{"compound": "La11Co4In9", "space_group": "P2/m", "method": "DFT (r2SCAN)", "density of electronic states at ε_F [per eV per atom]": 0.58}
{"compound": "hexagonal ordered NiIn0.5Al0.5", "space_group": "P6_3/mmc", "method": "DFT (r2SCAN)", "wavelength of the reflectance dip [nm]": 650, "reflectivity at the dip [%]": 42}
{"compound": "monoclinic ZrHf2SeS5", "space_group": "Cm", "method": "DFT (PBEsol)", "remark": "doubtful", "ε_s": 37.6}
{"compound": "orthorhombic ordered Mg2.5Zn0.5Ag", "space_group": "Pbam", "system": "v(Zn)× center, 32-atom cell", "method": "DFT (PBEsol)", "N(E) within ~0.4 eV of E_F [states/eV per atom]": 0.312}
{"compound": "Heusler ZnCo2Ge", "method": "r2SCAN+DMFT at 600 K with a fixed double counting", "smaller of the magnetic-ion shares of the valence and conduction band edge states in DMFT, taken as 0 when no gap exists or a wide band sets it [%]": 0.00}
{"compound": "monoclinic LaO2H2I", "space_group": "P2_1/m", "method": "DFT (r2SCAN)", "energy spacing of the two uppermost valence bands [eV]": 0.00}
{"compound": "orthorhombic CoMg3O4", "space_group": "Cmmm", "method": "r2SCAN+U", "B/G": 1.46, "longitudinal elastic wave velocity (v_l) [km s⁻¹]": 8.75, "S-wave velocity V_S [km s⁻¹]": 5.23, "average speed of sound [km s⁻¹]": 5.79, "Debye temperature T_D [K]": 817, "minimum lattice thermal conductivity κ_min [W m-1 K-1]": 2.4}
{"compound": "orthorhombic In4Au4Ba3", "space_group": "Immm", "method": "DFT (r2SCAN)", "cell volume per atom [A^3/atom]": 29.1}
{"compound": "triclinic GaInZnTeSe3", "space_group": "P1", "system": "at 600 K", "method": "r2SCAN+rVV10", "phonon frequency at 50% of cumulative κ_lat (grain size 100 nm) [1/cm]": 39, "phonon frequency at 90% of cumulative κ_lat (grain size 100 nm) [1/cm]": 71}
{"compound": "monoclinic Pa2N3Cl", "space_group": "C2/m", "system": "at 300 K", "method": "r2SCAN+rVV10", "cubic anharmonicity of the forces at classical thermal amplitudes as a percentage of the harmonic term": 11, "percentage contribution of four-phonon processes to the scattering of heat-carrying phonons": 6, "tunnelling contribution as a percentage of thermal conductivity": 3}
{"compound": "monoclinic LiH3As2O7", "space_group": "C2/m", "method": "DFT (r2SCAN)", "compression modulus [GPa]": 43}
{"compound": "LaYPd6", "space_group": "P4/mmm", "method": "DFT (r2SCAN)", "magnetic moment per atom [μ_B/atom]": 0.00}
{"compound": "orthorhombic BiAg5Pd6", "space_group": "Immm", "method": "DFT (r2SCAN)", "remark": "metallic, and in good metals electrons carry most of the heat", "B/G": 3.52, "longitudinal elastic wave velocity (v_l) [km s⁻¹]": 3.96, "S-wave velocity V_S [km s⁻¹]": 1.80, "average speed of sound [km s⁻¹]": 2.03, "Debye temperature T_D [K]": 236, "minimum lattice thermal conductivity κ_min [W m-1 K-1]": 0.64}
{"compound": "trigonal ScCsGeCl6", "space_group": "P312", "method": "r2SCAN+rVV10 shifted to the HSE06 gap", "ordinary refractive index at 589 nm": 1.86, "refractive index along the c axis at 589 nm": 1.79}
{"compound": "Cs2Rb2TeSe", "space_group": "P4mm", "method": "r2SCAN+SOC", "spin splitting ΔE_VB [meV]": 0.00, "spin-splitting energy ΔE (CB) [meV]": 0.00}
{"compound": "monoclinic RuAg3F6", "space_group": "P2_1/c", "method": "DFT (r2SCAN)", "mean Ag Bader volume [Å^3]": 18.2, "mean Ru Bader volume [Å^3]": 12.0, "mean F Bader volume [Å^3]": 12.5}
{"compound": "TlCdFCl2", "space_group": "P21/m", "method": "r2SCAN+rVV10", "remark": "without LO-TO splitting", "highest Γ-point phonon frequency [1/cm]": 352}
{"compound": "rhombohedral NiCrF6", "space_group": "R-3", "system": "-3% biaxial strain in the (0001) plane, other dimensions held", "method": "r2SCAN0", "calculated E_g (direct) [eV]": 3.818, "largest atomic spin magnetic moment [μB]": 1.828, "ΔE vs. the undeformed cell [meV atom⁻¹]": 4.742, "mean biaxial stress (tension positive) [GPa]": -2.457}
{"compound": "HgCd3Se4", "space_group": "P-43m", "method": "r2SCAN+rVV10", "calculated energy band gap [eV]": 0.56}
{"compound": "trigonal Zn3La3Ge2SbO14", "space_group": "P321", "method": "r2SCAN shifted to the HSE06 gap", "absorption threshold for vertical transitions at α = 1 μm⁻¹ [eV]": 5.08, "calculated onset energy in excess of the band gap E_g [eV]": 0.32, "absorption threshold for vertical transitions at α = 10 μm⁻¹ [eV]": 6.04, "α_dir(589 nm) [per μm]": 0.00, "ideal solar cell efficiency for a 0.5 μm thick absorber with direct absorption only [%]": 0.0}
{"compound": "tetragonal AgCu3", "space_group": "I4/mmm", "method": "HISS", "cell volume per atom [A^3/atom]": 13.5}
{"compound": "hexagonal Ta9Co2S6", "space_group": "P-62m", "method": "DFT (r2SCAN)", "highest magnetic moment on any atom [μB]": 0.96, "μ_0M_s [T]": 0.00, "abs(P(E_F)) [%]": 0.00, "energy of the lowest non-ferromagnetic order relative to the ferromagnetic state [meV per magnetic atom]": -68}
{"compound": "orthorhombic Au5Cu6Ni", "space_group": "Cmmm", "method": "DFT (r2SCAN)", "C_abs/V of a small sphere in water (400–700 nm) [μm²/μm³]": 24, "C_abs/V of a small sphere in water (700–1350 nm) [μm²/μm³]": 3.1}
{"compound": "orthorhombic zinc orthoarsenite", "space_group": "Pbam", "system": "at 300 K", "method": "DFT (r2SCAN)", "lattice contribution to the thermal conductivity [W m-1 K-1]": 2.0, "κ_lat without phonon-isotope scattering [W m-1 K-1]": 2.1, "lattice thermal conductivity at a crystallite size of 100 nm [W m-1 K-1]": 1.5, "phonon thermal diffusivity D_ph [mm²/s]": 0.99, "constant-volume heat capacity [MJ/(m³ K)]": 2.06, "anharmonic linewidth/frequency (heat-capacity-weighted, %)": 4.0}
{"compound": "rhombohedral Ga2MgTe4", "space_group": "R-3m", "system": "at 300 K", "method": "r2SCAN+rVV10", "a-axis lattice thermal conductivity of a single 100 nm grain [W m-1 K-1]": 4.2, "lattice contribution to the thermal conductivity along b within one grain of size 100 nm [W m-1 K-1]": 4.2, "c-axis lattice thermal conductivity of a single 100 nm grain [W m-1 K-1]": 0.52}
{"compound": "zinc-blende GaAs", "space_group": "F-43m", "system": "N on As's site next to Se on As's site", "method": "hybrid DFT (HSE06)", "remark": "the host may rearrange around N_As–Se_As(-1)", "E_b for (N(As)–Se(As))′ formed from N(As)× + Se(As)• + 2 e⁻ (positive means attraction) [eV]": 0.06}
{"compound": "TlNiAlF6", "space_group": "P312", "method": "hybrid DFT (HSE06)", "calculated energy band gap [eV]": 5.81}
{"compound": "rhombohedral La8SiBi3Te4", "space_group": "R-3m", "method": "r2SCAN+rVV10", "450 nm reflectance [%]": 34, "550 nm reflectance [%]": 33, "633 nm reflectance [%]": 31, "650 nm reflectance [%]": 31}
{"compound": "tetragonal RuNi2V", "space_group": "P4/mmm", "method": "DFT (r2SCAN)", "stiffness coefficient c11 [GPa]": 356, "stiffness coefficient c12 [GPa]": 236, "stiffness coefficient c13 [GPa]": 172, "stiffness coefficient c33 [GPa]": 377, "stiffness coefficient c44 [GPa]": 175, "stiffness coefficient c66 [GPa]": 173}
{"compound": "ZrTiVS6", "space_group": "P3m1", "system": "on the lattice of ZrTiSnS6", "method": "MGGAC", "magnetic moment per atom [μ_B/atom]": 0.11}
{"compound": "tetragonal ScYO2S", "space_group": "P4mm", "system": "at 600 K", "method": "DFT (r2SCAN)", "cubic anharmonicity of the forces at classical thermal amplitudes as a percentage of the harmonic term": 20, "percentage contribution of four-phonon processes to the scattering of heat-carrying phonons": 13, "tunnelling contribution as a percentage of thermal conductivity": 4}
{"compound": "orthorhombic Ni2CrB4", "space_group": "Immm", "method": "DFT (r2SCAN)", "real permittivity ε′ at 633 nm": 4.3, "ε″(633 nm)": 21}